DFT results

| Formula | Space group | Method | Result |
|---|---|---|---|
| AlAs6In6Sb | R3m | DFT-PBEsol | unit cell volume (hexagonal axes) 1187 Å³; number of atoms in the cell 42; volume per atom 28.26 Å³ |
| BaCa2Zn3O3S3 | R3 | LC-ωPBE | unit cell volume (hexagonal axes) 655.3 Å³; number of atoms in the cell 36 |